DFT results

ReRh2Al3 in P4/mmm | DFT-r2SCAN | conventional cell volume (Z = 1) 80.98 Å³
Pd4SnSb3 in Imm2 | DFT-r2SCAN | conventional cell volume 326.9 Å³ | number of formula units Z 2 | volume per atom 20.43 Å³